Computed values

compound & space group & theory & result \\
\hline
cubic perovskite CsCaCl3 & Pm-3m & DFT (r2SCAN) & cell volume (5 atoms) 158.2 Å³; volume per atom 31.64 Å³ \\
Y2Mg2Nb3B12 & P-6m2, no. 187 & DFT (r2SCAN) & volume of the unit cell (Z = 2) 407.0 Å³ \\
Ir3Rh & C2/m, no. 12 & DFT (PBEsol) & unit cell volume 111.2 Å³; number of formula units Z 2 \\
Ba2ScSnO6 & P4/mmm & hybrid DFT (HSE06) & cell volume (10 atoms) 143.1 Å³; volume per atom 14.31 Å³ \\
scandium aluminate & C2/m, no. 12 & MACE-MPA-0 (machine-learned potential) & cell volume (20 atoms) 212.4 Å³ \\
Ta4ZnPbC2 & P-6m2, no. 187 & PET-OMAD-S (machine-learned potential) & unit cell volume 119.6 Å³; number of atoms in the cell 8 \\
SrNiC & P4_2/mmc, no. 131 & DFT (r2SCAN) & unit cell volume 106.9 Å³; number of formula units Z 2 \\
Ba2Zn2Se3S & Pm, no. 6 & DFT (r2SCAN) & conventional cell volume 276.1 Å³; number of formula units Z 1 \\
PbMg5Se4Te2 & P3m1 & DFT (PBEsol) & unit-cell volume 363.4 Å³; number of formula units Z 1 \\
CoTiN2 & P3m1, no. 156 & DFT (PBEsol) & volume of the unit cell (Z = 1) 38.16 Å³ \\
Ba2LaTaO6 & I4/m, no. 87 & hybrid DFT (HSE06) & cell volume V 321.7 Å³; number of atoms in the cell 20 \\
AlZn & Cm, no. 8 & DFT (PBEsol) & volume of the unit cell (12 atoms) 183.5 Å³ \\